{"compound": "Fm-3m NaCl(100) on C2/c SrGa4O7(110)", "method": "r2SCAN+rVV10", "W_sep [J m-2]": 0.806, "closest atomic contact across the interface [Å]": 2.18, "potential step due to the interface dipole [eV]": -0.432}
{"compound": "NiGa2Cl8", "space_group": "C2/c", "method": "r2SCAN+U+rVV10 and HSE06", "frequency of the strongest IR mode [1/cm]": 360, "IR intensity of the most intense mode [km/mol]": 233, "total infrared absorption intensity [km/mol]": 1347, "max. polar LO freq. [1/cm]": 436}
{"compound": "ScRu2Al10", "space_group": "Cmcm", "method": "r2SCAN", "electric field gradient (EFG) V_zz at scandium nuclei [×10²¹ V/m²]": 1.18, "EFG asymmetry parameter η at the Sc site": 0.89, "magnitude of the Sc quadrupole coupling constant [MHz]": 6.26, "highest Sc NQR frequency [MHz]": 1.23, "electric field gradient (EFG) V_zz at ruthenium nuclei [×10²¹ V/m²]": -1.65, "EFG asymmetry parameter η at the Ru site": 0.49}
{"compound": "monoclinic sodium antimony disulfide", "space_group": "C2/c", "method": "rVV10", "ΔH_f [eV atom⁻¹]": -0.75}